Computed values

## francium gold bromide (Fr4AuBr3) (Cmmm)
hybrid DFT (HSE06) results
unit cell volume (Z = 2): 847.6 Å³

## Cd5SeTe4 (Imm2)
PET-OMat-S (machine-learned potential) results
unit cell volume (20 atoms): 699.7 Å³